Simulation summary

r2SCAN gives the dysprosium nickel boride Dy₃Ni₁₃B₂ in P6/mmm, No. 191 a unit cell volume of 223.9 Å³ and a number of formula units Z of 1.
r²SCAN+rVV10 gives the lutetium silver copper telluride Lu₂AgCuTe₄ in P4̄, No. 81 a unit-cell volume (8 atoms) of 218.6 Å³.